First-principles data

With PBEsol, we obtain for LiNbO3-type GaFeO3 (remark: not the ground state) a net magnetic moment of 4.97 μB per formula unit. With HSEsol, we obtain for Ir7MoN16 (P1) a net magnetic moment of 0.00 μB per formula unit. With PBE, we obtain for VFeCoNi (Pmmm) (remark: doubtful) a net magnetic moment of 1.80 μB per formula unit. Calculations on Cu4GaTaO8 (I-4m2) with HSEsol (remark: another spin order may be lower) yield a net magnetic moment of 4.00 μB per formula unit.